Simulation summary

We ran SCAN on Au4CuSi in Cmmm (lattice fixed to that of Au4CuGa) and found that its DOS within ~0.2 eV of E_F is 0.306 states/eV per atom.
We ran r2SCAN with HSE06 band edges on Zn incorporated on the Li sublattice in LiCuCO3 in P21/c and found that its ZPL position for electron capture by a center of charge 0 is 1.83 eV, its lattice reorganization energy λ (e⁻ capture, initial q = 0) is 1.27 eV, its mean energy of the phonons coupled to electron capture by a center of charge 0 is 33 meV and its classical barrier for electron capture by multiphonon emission at a center of charge 0 is 0.06 eV.
We ran r2SCAN+rVV10 on Ba2PdAu3Sb4 in P-4m2 and found that its real part of the relative permittivity at 633 nm is 3.3 and its imaginary part of the dielectric function at 633 nm is 12.
When BaZrIrAl in F-43m is calculated with WC (remark: without LO-TO splitting), the highest Γ-point phonon frequency is 231 1/cm.
We ran r2SCAN+U on ScVSbO6 in C2/c and found that its zz component of the Sc electric-field-gradient tensor in its principal axis system is 2.10 ×10²¹ V/m², its EFG asymmetry parameter η at the Sc site is 0.89, its Sc NQCC (absolute value) is 11.2 MHz, its Sc NQR frequency ν_NQR (highest line) is 2.20 MHz, its zz component of the V electric-field-gradient tensor in its principal axis system is 7.37 ×10²¹ V/m² and its EFG asymmetry parameter η at the V site is 0.13.
When SrBi in C2/m is calculated with r2SCAN+rVV10, the zz component of the Sr electric-field-gradient tensor in its principal axis system is 2.59 ×10²¹ V/m², the EFG asymmetry parameter η at the Sr site is 0.02, the Sr NQCC (absolute value) is 19.1 MHz, the Sr NQR frequency ν_NQR (highest line) is 3.18 MHz, the zz component of the Bi electric-field-gradient tensor in its principal axis system is 99.5 ×10²¹ V/m² and the EFG asymmetry parameter η at the Bi site is 0.09.
We ran rVV10 on C4H6N4O3Se2 in P-1 (-2.4% biaxial strain in the (100) plane) and found that its theoretical minimum vertical band gap is 3.019 eV.
When LaSc2Au4Al in R-3m is calculated with DFT-r2SCAN, the total DOS at the Fermi energy calculated with SOC is 0.44 per eV per atom.
When ScZr3TaC5 in R3m is calculated with DFT-r2SCAN, the formation enthalpy is -0.86 eV/atom.
When Pb2In2S3Po2 in P-3m1 (biaxial ε_∥ = +0.8%, (0001) plane) is calculated with r2SCAN+rVV10, the E_strain is 0.746 meV per atom and the mean in-plane stress σ_∥ (positive = tensile) is 0.600 GPa.
We ran DFT-r2SCAN on Mg5In2Ga2 in Cmce and found that its volume is 21.9 Å³ per atom.
When Pd9AuZn2 in P4/mmm is calculated with DFT-r2SCAN, the C11 is 203 GPa, the C12 is 155 GPa, the C13 is 160 GPa, the C33 is 201 GPa, the C44 is 69.9 GPa and the C66 is 60.6 GPa.
We ran DFT-r2SCAN on TlSO3Cl in R-3m and found that its energy above the hull (EAH) is 0.0 meV per atom, its atomization energy per atom is 3.69 eV/atom, its ρ_calc is 4.71 g cm⁻³ and its formation energy E_f calculated with spin–orbit coupling (SOC) is -1.178 eV/atom.
When HfPdSb in Pnma is calculated with DFT-r2SCAN, the absorption cross section per unit volume of a small sphere in water from 400 to 700 nm is 13 μm²/μm³ and the absorption cross section per unit volume of a small sphere in water from 700 to 1350 nm is 5.2 μm²/μm³.
We ran DFT-HSE06 on Cd6Se3TeS2 in P31m and found that its formation enthalpy is -0.74 eV/atom.
When FrFeMo2O8 in P-3 is calculated with r2SCAN+U, the maximum sphere-projected spin moment is 4.05 Bohr magnetons.
We ran DFT-r2SCAN on WRh3 in P63/mmc and found that its plasma frequency along the a axis is 4.3 eV and its plasma frequency ω_p along c is 4.9 eV.
When Ag7As in Fm-3m is calculated with DFT-r2SCAN, the real part of the relative permittivity at 633 nm is -15 and the imaginary part of the dielectric function at 633 nm is 13.
When IrWO5 in Amm2 is calculated with DFT (LDA), the volume is 12.7 Å³ per atom.
When Li2HgSiO4 in Pmn21 is calculated with DFT-r2SCAN, the ρ_calc is 5.70 g cm⁻³, the energy relative to competing phases is 13 meV per atom and the atomization energy per atom is 4.59 eV/atom.
We ran r2SCAN+rVV10 on TiS3 monolayer/Cd(0001) and found that its W_ad (unrelaxed) is 0.591 J m-2, its interlayer distance is 3.092 angstrom, its WF of the contact is 3.892 eV and its VL shift on addition of the two-dimensional layer is 1.031 eV.
When Ag2ZrTeO6 in Fm-3m is calculated with DFT-r2SCAN, the distance between the nearest tellurium and oxygen atoms is 1.91 angstrom, the distance between the nearest zirconium and oxygen atoms is 2.07 angstrom and the distance between the nearest silver and oxygen atoms is 2.82 angstrom.
We ran DFT-r2SCAN on HfZrAuN in Cmcm and found that its real part of the relative permittivity at 633 nm is -0.30 and its imaginary part of the dielectric function at 633 nm is 23.
When a random alloy of LaV0.75Cr0.25O3 in Pnma is calculated with r2SCAN+U, the site-averaged size of the atomic-sphere spin moment on chromium is 2.39 Bohr magnetons and the site-averaged size of the atomic-sphere spin moment on vanadium is 1.49 Bohr magnetons.
When NaIrTe2 in P-3m1 is calculated with SevenNet-0 (machine-learned potential), the Voigt–Reuss–Hill shear modulus is 13.75 GPa, the Hill-averaged Young's modulus is 37.69 GPa, the elastic stiffness coefficient c11 is 84.84 GPa, the elastic stiffness coefficient c12 is 53.51 GPa, the elastic stiffness coefficient c13 is 33.77 GPa and the elastic stiffness coefficient c33 is 51.52 GPa.
We ran DFT-r2SCAN on Ni7GeSb2P2 in I4/mmm and found that its distance between the nearest nickel and phosphorus atoms is 2.18 angstrom, its distance between the nearest nickel and germanium atoms is 2.52 angstrom, its minimum Ni–Ni interatomic distance is 2.52 angstrom and its distance between the nearest nickel and antimony atoms is 2.57 angstrom.
We ran r2SCAN+rVV10 on P6/mmm LaZn5(10-10) on P6/mmm YSi2(10-11) and found that its ideal work of separation is 1.99 J m-2, its closest atomic contact across the interface is 2.59 angstrom and its ΔΦ (LaZn5 relative to YSi2) is -0.96 eV.
We ran DFT-HSE06 on Cs2LiCuH4 in Fddd and found that its theoretical energy band gap is 3.06 eV.
We ran HSE06 with spin–orbit coupling on holes in InPO4 in Pnma and found that its Seebeck coefficient (1e+18 cm⁻³ doping, 600 K) is 762 μV K⁻¹, its Seebeck coefficient (1e+19 cm⁻³ doping, 600 K) is 563 μV K⁻¹, its Seebeck coefficient (1e+20 cm⁻³ doping, 600 K) is 366 μV K⁻¹ and its Seebeck coefficient (1e+21 cm⁻³ doping, 600 K) is 174 μV K⁻¹.
When Ba2CaAu3Bi4 in P-4m2 is calculated with r2SCAN+rVV10, the L* (CIELAB colour) is 72, the CIELAB a* (+ red, − green) is 0.00, the CIE b* is -3 and the chroma in the CIE L*a*b* colour space is 3.
When F incorporated on the O sublattice in Ba3SrSb2O9 in P-1 (2i site at (0.42, 0.26, 0.57)) is calculated with r2SCAN with HSE06 band edges, the (+1/-1) level relative to the valence band maximum is 3.48 eV and the (+1/-1) level's depth below the conduction band minimum is 1.64 eV.
We ran DFT-r2SCAN on DyNiGe in Pnma and found that its ρ (I ∥ a) at 300 K is 57 micro-ohm cm, its resistivity ρ_b at T = 300 K is 31 micro-ohm cm and its ρ (I ∥ c) at 300 K is 50 micro-ohm cm.